Q: What does PBEsol give for tetragonal LaCoSi (I4₁md, tetragonal)?
A: The unit cell volume (12 atoms) is 233.1 Å³.

Task: estimate the SevenNet-l3i5+D3(BJ) (machine-learned potential) result for cubic mercuric fluoride (Fm3̄m, cubic).
Answer: volume of the unit cell (12 atoms) 176.6 Å³ and volume per atom 14.72 Å³

Q: What does PBEsol give for AgCoS2 (C2/m) (remark: doubtful: it relaxed to a cell whose proportions differ from the given one's by over 8%)?
A: The conventional cell volume (8 atoms) is 132.3 Å³.

Task: estimate the MACE-MPA-0 (machine-learned potential) result for tetragonal MgAg₂PbSe₄ (I4̄2m, tetragonal).
Answer: unit cell volume (Z = 2) 464.0 Å³

Task: estimate the rVV10 result for orthorhombic carbon ditelluride (Cmce, orthorhombic).
Answer: unit cell volume 394.7 Å³ and number of formula units Z 4

Q: What does PBE give for tetragonal Ca₂VNbO₆ (P4/mmm, tetragonal)?
A: The volume of the unit cell is 122.0 Å³ and the number of formula units Z is 1.

Task: estimate the PBEsol result for monoclinic CrCo₂Se₄ (C2/m, monoclinic).
Answer: conventional cell volume (14 atoms) 224.1 Å³

Task: estimate the r2SCAN+rVV10 result for cubic LiHgBi (F4̄3m, cubic).
Answer: unit cell volume (12 atoms) 311.2 Å³

Q: What does SOGGA11 give for monoclinic Sr₂ZrHfO₆ (C2/m, monoclinic)?
A: The unit cell volume is 284.2 Å³, the number of atoms in the cell is 20 and the volume per atom is 14.21 Å³.

Q: What does r2SCAN give for orthorhombic La₂Ru₃Ge₅ (Ibam, orthorhombic)?
A: The unit cell volume (40 atoms) is 746.8 Å³.

Task: estimate the r2SCAN result for V2Rh3 (I4/mmm).
Answer: unit cell volume (Z = 2) 135.7 Å³

Task: estimate the r2SCAN result for tetragonal TaNb₂Si₂ (P4/mbm, tetragonal).
Answer: cell volume 157.6 Å³ and number of atoms in the cell 10

Task: estimate the MACE-MPA-0 (machine-learned potential) result for Sr2ZrSnO6 (C2/m).
Answer: conventional cell volume 280.7 Å³ and number of atoms in the cell 20

Task: estimate the PBEsol result for purple plague (Al2Au) (Fm-3m).
Answer: unit cell volume 216.2 Å³, number of formula units Z 4 and volume per atom 18.01 Å³

Q: What does r2SCAN give for cubic CaCdAl₄ (F4̄3m, cubic)?
A: The conventional cell volume (Z = 4) is 487.1 Å³ and the volume per atom is 20.30 Å³.

Task: estimate the r2SCAN+U result for tetragonal SrCrO₂ (P4/mmm, tetragonal).
Answer: volume of the unit cell (Z = 1) 54.56 Å³